Simulation summary

DFT (r2SCAN) gives hexagonal rhenium diboride a net magnetic moment μ of 0.00 Bohr magnetons per atom.